{"formula": "PdAl2O4H", "sg": "P63/mmc", "xc": "DFT-r2SCAN", "unit cell volume (Z = 2) [Å³]": 143.8, "volume per atom [Å³]": 8.990}
{"formula": "SnPtO4", "sg": "C2/m", "xc": "r2SCAN+D3(BJ)", "unit cell volume [Å³]": 145.4, "number of atoms in the cell": 12}
{"formula": "Ti4RhIn", "sg": "P4/mmm", "xc": "DFT-PBEsol", "unit cell volume [Å³]": 98.86, "number of atoms in the cell": 6}
{"formula": "monoclinic gallium telluride", "sg": "C2/m", "xc": "rev-vdW-DF2", "unit cell volume (Z = 12) [Å³]": 731.6}
{"formula": "Sc2IrGa", "sg": "Fm-3m", "xc": "DFT-r2SCAN", "unit cell volume [Å³]": 280.8, "number of atoms in the cell": 16}
{"formula": "BeZn3Te4", "sg": "Pm", "xc": "MACE-MPA-0 (machine-learned potential)", "unit cell volume [Å³]": 224.0, "number of atoms in the cell": 8, "volume per atom [Å³]": 28.00}
{"formula": "In3AlPSb3", "sg": "Amm2", "xc": "HSE12s", "unit cell volume [Å³]": 496.0, "number of formula units Z": 2}
{"formula": "barium digermanide (BaGe2)", "sg": "P4332", "xc": "DFT-PBEsol", "unit cell volume [Å³]": 325.1, "number of atoms in the cell": 12}
{"formula": "Sc3GaO6", "sg": "Ia-3", "xc": "DFT-HSE06", "unit cell volume [Å³]": 910.4, "number of atoms in the cell": 80}
{"formula": "CsHg2(NO3)2", "sg": "P-1", "xc": "DFT-r2SCAN", "unit cell volume (11 atoms) [Å³]": 224.5, "volume per atom [Å³]": 20.41}
{"formula": "ZrCl4", "sg": "P2/c", "xc": "PBE+D3(BJ)", "unit cell volume (10 atoms) [Å³]": 272.4, "volume per atom [Å³]": 27.24}
{"formula": "Hf2Ge", "sg": "I4/mcm", "xc": "DFT-r2SCAN", "unit cell volume [Å³]": 229.1, "number of atoms in the cell": 12, "volume per atom [Å³]": 19.09}